Computed values

Electrons in Na4P4O12·4H2O [P-1] was studied in HSE06 + spin-orbit coupling, where its S (600 K, doping 1e+18 cm⁻³) equals -504 μV K⁻¹, its S (600 K, doping 1e+19 cm⁻³) equals -308 μV K⁻¹ and its S (600 K, doping 1e+20 cm⁻³) equals -131 μV K⁻¹.
tetragonal MgLa₂O₄ [I4/mmm, no. 139] was studied in DFT (r2SCAN), where its electron–LO-phonon coupling constant αe equals 2.36, its stabilisation energy of the electron polaron equals 140 meV, its e⁻ polaron eff. mass equals 0.92 mₑ, its Fröhlich α (holes) equals 5.47, its binding energy of the hole polaron equals 331 meV and its mean polar LO phonon energy equals 57 meV.
cubic Zn₆NAsBi₂ [Fm3̄m, no. 225] was studied in vdW-DF2, where its DOS within ~0.2 eV of EF equals 0.680 states/eV per atom.
Within r2SCAN+rVV10 shifted to the HSE06 gap, monoclinic VSc₂Te₄ [Cm, no. 8] is found to have a calculated absorption onset relative to the band gap of 0.10 eV, an energy at which direct absorption first reaches 10 per micrometre of 1.50 eV, a direct-transition absorption coefficient α(589 nm) of 26 per μm and a η_max of an ideal 0.5 μm thick solar cell (direct transitions only) of 27.5 %.
The point defect V_Br in tetragonal CuAlBr₄ (copper(I) tetrabromoaluminate) [P4̄2c, no. 112] (chemical potentials set by the host's decomposition products) was studied in r2SCAN+rVV10 with HSE06 band edges (remark: further charges may be stable), where its defect formation enthalpy with the Fermi energy at midgap equals 2.36 eV.
monoclinic SnZnIn₂N₄ [Pm, no. 6] was studied in MACE-MPA-0+D3(BJ) (machine-learned potential), where its GH equals 53.56 GPa, its isotropic Young's modulus in the Voigt–Reuss–Hill (VRH) scheme equals 141.3 GPa, its Poisson's ratio from the Hill-averaged bulk and shear moduli equals 0.319, its isotropic aggregate VP equals 5.516 km/s, its vt (polycrystal) equals 2.845 km/s and its Debye temperature (elastic) equals 386.9 K.
Within r2SCAN+rVV10, Ima2 Ba2In2O5(100) on F-43m CdSe(100) is found to have a minimum atom–atom distance between film and substrate of 2.07 Å.
Within r2SCAN+U, CaMnO2 [Pmmn] is found to have a vibrational Helmholtz energy A_vib at 50 K of 52 meV/atom, a vibrational Helmholtz energy A_vib at 100 K of 51 meV/atom, a vibrational Helmholtz energy A_vib at 200 K of 41 meV/atom, a vibrational Helmholtz energy A_vib at 298 K of 23 meV/atom, a vibrational Helmholtz energy A_vib at 600 K of -73 meV/atom and a vibrational Helmholtz energy A_vib at 1000 K of -258 meV/atom.
monoclinic CeSrI₄ [C2/c, no. 15] was studied in hybrid DFT (HSE06), where its maximum magnitude of the atomic-sphere moment μ(Ce) equals 1.05 μB.
Within vdW-DF3-opt1, the (100) face of monoclinic CuScSSe [C2/m, no. 12] (18.6 Å thick) is found to have a conduction band minimum below the vacuum level of 4.14 eV.
tetragonal RbCsGeCl₄ [I4mm, no. 107] (+2% strain along the [110] axis, no transverse cell relaxation) was studied in PET-MAD-S 1.6 (machine-learned potential), where its strain energy equals 1.281 meV/atom and its uniaxial tensile stress (negative in compression) equals 0.612 GPa.
Within r2SCAN+U, monoclinic Co₅Cu₃Sr₇BaO₂₄ [Cm, no. 8] is found to have a formation enthalpy of -1.76 eV per atom.
Within DFT (r2SCAN), YFe6Al6 [Immm] is found to have a logarithmic volume derivative of the magnetic moment of 1.51 and a bulk modulus of elasticity of 120 GPa.
Within r2SCAN+U, RbV(SO4)2 [R-3] is found to have an rms displacement of Rb along c at 298 K of 0.200 Å, a square root of the mean-square displacement (MSD) of Rb along an axis normal to c at 298 K of 0.131 Å, an rms displacement of V along c at 298 K of 0.117 Å, a square root of the mean-square displacement (MSD) of V along an axis normal to c at 298 K of 0.076 Å, an rms displacement of S along c at 298 K of 0.110 Å and a square root of the mean-square displacement (MSD) of S along an axis normal to c at 298 K of 0.084 Å.
Within hybrid DFT (HSE06), Lu2ScInN [P4/mmm] (remark: doubtful: it includes the strain energy of another functional's geometry) is found to have a formation enthalpy of -1.12 eV per atom.
triclinic C₂₀H₃₀MnN₁₆O₄S₂ [P1̄, no. 2] was studied in r2SCAN+rVV10, where its C24 equals 3.9 GPa, its C25 equals 0.4 GPa, its C26 equals 2.6 GPa, its C34 equals 0.8 GPa, its C35 equals -1.3 GPa and its C36 equals 3.0 GPa.